Calculated properties

At the DFT (r2SCAN) level, the cesium silver copper fluoride Cs2AgCuF6 (I4/mmm, tetragonal) shows a m_h* (ab plane) of 1.8 m₀ and a c-axis hole effective mass of 0.94 m₀. According to r²SCAN+rVV10, Ca3 P1 Sb1 (Cm, monoclinic) has a formation energy from the elements of -1.23 eV/atom. According to DFT (r2SCAN), Ta3WRu2 intermetallic (Imma, orthorhombic) has a cell volume per atom of 16.0 Å³ per atom. According to r²SCAN, from the optical spectrum, ordered Zr0.5Ti0.5Pt3 (P63/mmc, hexagonal) has a Drude plasma energy ħω_p of 1.78 eV. According to r²SCAN+rVV10, As1 Te1 (P-3m1, trigonal) has a formation energy from the elements of 0.03 eV/atom. At the r²SCAN+rVV10 level, the Ir(100)/CaGeN2(001) interface shows a closest atomic contact across the interface of 2.01 Å and an interface dipole barrier of 1.70 eV. According to r²SCAN+rVV10, a (001)-oriented surface of β-tellurium dioxide (Pbca, orthorhombic) (O-terminated, with Te beneath) has a γ_surf of 0.24 J m-2. According to hybrid DFT (HSE06), H4 N1 O4 Rb1 S1 (Pnma, orthorhombic) has a theoretical minimum vertical gap between the valence and conduction bands of 7.05 eV and a theoretical fundamental gap including spin–orbit effects of 7.05 eV. At the r²SCAN+D3(BJ) level, the indium gallium antimonide InGa5Sb6 (P3m1, trigonal) (biaxially strained by -3% in the (10-10) plane) shows a cell volume per atom of 28.2 Å³ per atom. At the DFT (r2SCAN) level, Ca3Mg5 intermetallic (Cmmm, orthorhombic) shows a bulk modulus B_0 of 28 GPa. According to r²SCAN+U+rVV10, a (010)-oriented surface of C4H20MnN4O18V6 (P-1, triclinic) (O-terminated, with H and OH2 beneath) has a γ_surf of 0.39 J m-2. At the DFT (r2SCAN) level, boron monosulfide (BS) (C2/m, monoclinic) shows a cell volume per atom of 13.8 Å³ per atom. According to hybrid DFT (HSE06), Ba4 Nb2 O12 Te1 (R3m, rhombohedral) has a theoretical minimum vertical gap between the valence and conduction bands of 4.47 eV, a theoretical fundamental gap including spin–orbit effects of 4.42 eV and a theoretical lowest direct bandgap including spin-orbit interaction of 4.44 eV. According to hybrid DFT (HSE06), the calcium magnesium nickel sulfide Ca2Mg4NiS7 (R-3m, rhombohedral) has a theoretical band gap E_g of 2.87 eV. According to HSE06 with spin–orbit coupling, barium ditelluride (BaTe2) (Pnma, orthorhombic) has a thermoelectric power of the undoped crystal at 600 K of -173 μV K⁻¹ and a thermoelectric power of the undoped crystal at 900 K of -140 μV K⁻¹. According to r²SCAN+rVV10, the chromium tungsten sulfide CrW3S8 (P-6m2, hexagonal) has a Cr 3d projected DOS at the Fermi level (states/eV per Cr atom) of 0.52, a W 5d projected DOS at the Fermi level (states/eV per W atom) of 0.033 and a S 3p projected DOS at the Fermi level (states/eV per S atom) of 0.043. According to HSE06 with spin–orbit coupling, electrons as charge carriers in barium scandium tantalum sulfide Ba2ScTaS6 (P21/c, monoclinic) has a Seebeck coefficient α for a doping density of 1e+18/cm³ at 600 K of -651 μV K⁻¹, a Seebeck coefficient α for a doping density of 1e+19/cm³ at 600 K of -453 μV K⁻¹, a Seebeck coefficient α for a doping density of 1e+20/cm³ at 600 K of -259 μV K⁻¹ and a Seebeck coefficient α for a doping density of 1e+21/cm³ at 600 K of -81 μV K⁻¹. According to DFT (PBEsol), ordered In0.5Ga0.5P0.25Sb0.25As0.5 (Pm, monoclinic) has a lowest zone-center optical phonon frequency (negative if imaginary) of 49.14 cm-1. According to DFT (r2SCAN), Ca3 H1 N3 Si1 (C2/c, monoclinic) has a principal component of the electric field gradient at the silicon site of 1.76 ×10²¹ V/m², a η of the EFG at Si of 0.39, a principal component of the electric field gradient at the hydrogen site of -0.097 ×10²¹ V/m², a η of the EFG at H of 0.88, an absolute value of eQV_zz/h at the hydrogen nucleus of 0.0067 MHz and a frequency of the uppermost H NQR line of 0.0065 MHz. According to r²SCAN+U+rVV10, Br8 Cr1 Cs1 Ge2 (P-3, trigonal) has a total magnetic moment per atom of 0.25 μB/atom. According to r²SCAN+rVV10 with HSE06 band edges, a thulium-on-cesium substitution in anti-CdCl2-type cesium oxide (in the growth limit that most favours this defect) (remark: further charges may be stable) has a formation energy with the Fermi level at midgap of 0.60 eV. At the r²SCAN+rVV10 level, the Co2FeAl(110)/hexagonal Si3N4(10-10) interface (remark: this method failed a lab check: work of separation) shows a work of separation W_sep of 2.71 J m-2. At the vdW-DF-C09 level, the (100) surface of V7Cr (I4/mmm) (6.2 Å film) (remark: doubtful: it includes the strain energy of another functional's geometry) shows a γ_surf of 3.15 J m-2. According to DFT (r2SCAN), a (20-21)-oriented surface of Ni3Sn-type Sc3In has a work function Φ of 3.60 eV.